Calculated properties

r2SCAN+U run on NiPuF₆ in R-3 finished: conduction-band density-of-states effective mass = 38 mₑ, N_C (300 K) = 5.8e+21 cm^-3, splitting between the lowest CB and the next like-spin CB = 0.53 eV, ΔE from CBM to opposite-spin CBM = 0.91 eV, hole density-of-states effective mass = 16 mₑ, valence-band effective DOS at 300 K = 1.5e+21 cm^-3
r2SCAN meta-GGA run on Mg3Mo2O8(OH)2 in P21/c finished: conduction-band density-of-states effective mass = 14 mₑ, N_C (300 K) = 1.3e+21 cm^-3, energy offset of the second conduction band from the first = 0.00 eV, m_h* = 6.9 mₑ, hole density-of-states effective mass = 9.3 mₑ, valence-band effective DOS at 300 K = 7.1e+20 cm^-3
r2SCAN+rVV10 run on TlGdSe₂ in R-3m finished: conduction-band density-of-states effective mass = 2.8 mₑ, N_C (300 K) = 1.1e+20 cm^-3, splitting between the lowest CB and the next like-spin CB = 0.03 eV, m_h* = 0.32 mₑ, hole density-of-states effective mass = 0.35 mₑ, valence-band effective DOS at 300 K = 5.1e+18 cm^-3
r2SCAN meta-GGA run on Bi₂ScRhO₆ in P2₁/c finished: conduction-band density-of-states effective mass = 0.96 mₑ, N_C (300 K) = 2.3e+19 cm^-3, energy offset of the second conduction band from the first = 0.00 eV, m_h* = 1.6 mₑ, hole density-of-states effective mass = 3.2 mₑ, valence-band effective DOS at 300 K = 1.4e+20 cm^-3
r2SCAN+rVV10 run on C₄₀H₂₈O₂P₂ in P-1 finished: conduction-band density-of-states effective mass = 6.4 mₑ, N_C (300 K) = 4.1e+20 cm^-3, energy offset of the second conduction band from the first = 0.80 eV, m_h* = 16 mₑ, hole density-of-states effective mass = 9.8 mₑ, valence-band effective DOS at 300 K = 7.7e+20 cm^-3
r2SCAN meta-GGA run on Ce₂Te₄O₁₁Cl₂ in P-1 finished: conduction-band density-of-states effective mass = 36 mₑ, N_C (300 K) = 5.5e+21 cm^-3, energy offset of the second conduction band from the first = 0.01 eV, m_h* = 1.2 mₑ, hole effective mass parallel to the layers = 1.2 mₑ, hole density-of-states effective mass = 1.2 mₑ
r2SCAN meta-GGA run on magnesium nitride (Mg₃N₂) in Ia-3 finished: conduction-band density-of-states effective mass = 0.22 mₑ, N_C (300 K) = 2.5e+18 cm^-3, energy offset of the second conduction band from the first = 1.06 eV, m_h* = 4.4 mₑ, hole density-of-states effective mass = 16 mₑ, valence-band effective DOS at 300 K = 1.6e+21 cm^-3
r2SCAN meta-GGA run on lanthanum beryllate (La₂Be₂O₅) in C2/c finished: conduction-band density-of-states effective mass = 4.1 mₑ, N_C (300 K) = 2e+20 cm^-3, energy offset of the second conduction band from the first = 0.22 eV, m_h* = 1.6 mₑ, hole density-of-states effective mass = 2.3 mₑ, valence-band effective DOS at 300 K = 8.7e+19 cm^-3